{"formula": "tetragonal LaMnGe", "sg": "P4/nmm", "case": "neutral antisite Mn on the La sublattice (Mn_La), pure-element reservoirs, 24-atom supercell", "xc": "HSE06 hybrid DFT", "remark": "doubtful: it includes the strain energy of another functional's geometry", "formation energy E_f [eV]": 1.3}
{"formula": "tetragonal TiPd5Si", "sg": "P4/mmm", "case": "neutral native Pd interstitial (Pd_i), pure-element reservoirs, 28-atom supercell", "xc": "HSE06 hybrid DFT", "remark": "doubtful: it includes the strain energy of another functional's geometry", "formation energy E_f [eV]": 1.1}
{"formula": "hexagonal Hf5TiN6", "sg": "P-6m2", "case": "neutral antisite Ti on the Hf sublattice (Ti_Hf) (site 1 of 3), pure-element reservoirs, 48-atom supercell", "xc": "r2SCAN meta-GGA", "remark": "doubtful", "formation energy E_f [eV]": 0.2}
{"formula": "orthorhombic Ba6La3Cu6Ta3O25", "sg": "Cmmm", "case": "neutral O vacancy (V_O), oxygen-rich environment", "xc": "r2SCAN+U", "formation energy E_f [eV]": -0.3}
{"formula": "cubic Zr6PtPd", "sg": "Pm-3", "case": "neutral antisite Zr on the Pt sublattice (Zr_Pt), pure-element reservoirs, 32-atom supercell", "xc": "DFT (PBEsol)", "formation energy E_f [eV]": 2.9}
{"formula": "La3NiAlS7", "sg": "P63", "case": "neutral Ni vacancy, Ni-rich", "xc": "r2SCAN meta-GGA", "formation energy E_f [eV]": 1.9}
{"formula": "tetragonal RuNbO4", "sg": "I41md", "case": "neutral O vacancy (V_O), 8b lattice site, (x, y, z) = (0, 0.2, 0.74), O-rich chemical potential limit", "xc": "r2SCAN meta-GGA", "formation energy E_f [eV]": 4.3}
{"formula": "monoclinic Sc6GeSe2S3", "sg": "C2/m", "case": "neutral native Sc interstitial (Sc_i), pure-element reservoirs, 36-atom supercell", "xc": "HSE06 hybrid DFT", "remark": "doubtful: it includes the strain energy of another functional's geometry", "formation energy E_f [eV]": 4.6}
{"formula": "wurtzite CoO", "case": "neutral Co vacancy (V_Co), cobalt-rich environment", "xc": "r2SCAN+U", "formation energy E_f [eV]": 3.3}
{"formula": "monoclinic Zr4BN2", "sg": "P21/m", "case": "neutral N vacancy (V_N), pure-element reservoirs, 28-atom supercell", "xc": "HSE06 hybrid DFT", "remark": "doubtful: it includes the strain energy of another functional's geometry", "formation energy E_f [eV]": 4.1}
{"formula": "rhombohedral Zr6ON", "sg": "R32", "case": "neutral O vacancy (V_O), oxygen-rich environment", "xc": "r2SCAN meta-GGA", "formation energy E_f [eV]": 6.2}
{"formula": "Ag2SbBS4", "sg": "Pmn21", "case": "neutral B vacancy, 32-atom cell, from the pure elements", "xc": "r2SCAN+D3(BJ)", "formation energy E_f [eV]": 2.4}
{"formula": "cubic Ba2YPdO6", "sg": "Fm-3m", "case": "neutral Pd vacancy (V_Pd), pure-element reservoirs, 40-atom supercell", "xc": "PET-OMat-S (machine-learned potential)", "formation energy E_f [eV]": 7.9}
{"formula": "monoclinic BiGa2Al(BO3)4", "sg": "C2", "case": "neutral O vacancy (V_O), O-rich growth conditions, 4c site at fractional coordinates (0.09, 0.88, 0.37)", "xc": "r2SCAN meta-GGA", "formation energy E_f [eV]": 5.7}
{"formula": "monoclinic ScFe5Ga7", "sg": "Cm", "case": "neutral Fe vacancy (V_Fe) (next to 4 Fe and 6 Ga), pure-element reservoirs, 26-atom supercell", "xc": "MACE-MPA-0 (machine-learned potential)", "formation energy E_f [eV]": 1.5}
{"formula": "trigonal Mg3ZnAl3Ge2", "sg": "P31m", "case": "neutral Al vacancy (V_Al), pure-element reservoirs, 27-atom supercell", "xc": "r2SCAN meta-GGA", "formation energy E_f [eV]": 0.3}